Calculated properties

formula  space group  functional  longitudinal sound velocity v$_{l}$ (polycrystalline average) [km s⁻¹]  polycrystalline transverse sound velocity [km s⁻¹]  Θ$_{D}$ (elastic) [K]
MoTeSe  P-3m1  r²SCAN+D4, from the elastic constants  3.37  2.04  215